Simulation summary

Task: estimate the r²SCAN result for Si2GeN4 (P21/m).
Answer: cell volume 154.2 Å³ and number of atoms in the cell 14

Task: estimate the r²SCAN result for Hf4Sn2SiGeO16 (P-4m2).
Answer: unit cell volume (24 atoms) 289.0 Å³